Simulation summary

Crystal & Symmetry & Case & Functional & Result & lab value \\
\hline
tetragonal Cu$_{2}$GeMgSe$_{4}$ & I$\bar{4}$2m, tetragonal & +1.5% [001] uniaxial strain & rSCAN & calculated VBM–CBM gap 0.40 eV & - \\
monoclinic Mg$_{3}$PtY & P2$_{1}$/m, monoclinic & - & r2SCAN & interband contribution to ε$_{2}$ at 3 eV 8.2; interband contribution to ε$_{2}$ at 5 eV 4.4 & - \\
La2Ag2Ga3 & C2/m & - & r2SCAN & reflectivity at 450 nm 54 %; reflectivity at 550 nm 58 %; reflectivity at 633 nm 57 %; reflectivity at 650 nm 56 % & - \\
rhombohedral CaIPSr & R3m, rhombohedral & neutral Sr vacancy, 28-atom supercell & r2SCAN & cell spin magnetic moment 2 Bohr magnetons; largest atomic spin magnetic moment 0.231 Bohr magnetons & - \\
monoclinic In$_{3}$PaPb$_{2}$Te$_{6}$ & C2/m, monoclinic & - & r2SCAN shifted to the HSE06 gap+SOC & calculated absorption onset relative to the band gap 0.42 eV; direct optical absorption onset E$_{onset}$ at 10 μm⁻¹ 1.48 eV; α at 589 nm (direct transitions only) 29 per μm; ideal solar cell efficiency for a 0.5 μm thick absorber with direct absorption only 19.6 % & - \\
tetragonal CuGa$_{2}$PSe$_{2}$ & I$\bar{4}$m2, tetragonal & - & HSE06 & calculated minimum direct band gap 1.328 eV; median optical transition energy 5.534 eV & - \\
cubic B$_{6}$Ce & Pm$\bar{3}$m, cubic & - & revPBE+D3 & single-crystal elastic constant C33 504 GPa; single-crystal elastic constant C44 75.4 GPa; single-crystal elastic constant C66 75.4 GPa & C44 = 81 GPa (single crystal, 200 K, ultrasonic) \\
cubic perovskite BaF$_{3}$Li & - & for T = 300 K & r2SCAN & κ$_{L}$ 3.2 W/(m·K); lattice contribution to thermal conductivity in the isotopically pure limit 3.3 W/(m·K); lattice thermal conductivity κ$_{L}$ for 100 nm grains 2.8 W/(m·K); lattice heat diffusivity 1.1 mm²/s; isochoric volumetric heat capacity 2.87 MJ/(m³ K); anharmonic phonon linewidth as a percentage of phonon frequency (weighted by heat capacity) 4.8 & - \\
Al2Co3RhNi2 & Fmmm & - & N12 & net magnetic moment μ 0.55 Bohr magnetons per atom & - \\
Fe9ZnGe2 & P4/mmm & (100) surface & r2SCAN & surface energy 2.10 J/m2 & - \\
rhombohedral B$_{2}$Ca$_{3}$O$_{6}$ & R$\bar{3}$c, rhombohedral & substitutional N on the O site & r2SCAN with HSE06 band edges & unpaired electron number in the q = +2 state 1; unpaired electron number in the q = +1 state 0.00; unpaired electron number in the q = 0 state 1; unpaired electron number in the q = -1 state 0.00 & - \\
orthorhombic ScAlN$_{2}$(100) [wurtzite (11-20)] with a trigonal SrMg$_{2}$Sb$_{2}$(10$\bar{1}$1) overlayer & - & - & r2SCAN+rVV10 & W$_{sep}$ 1.05 J/m2; shortest film–substrate distance 2.04 Å; interface dipole 0.79 eV & - \\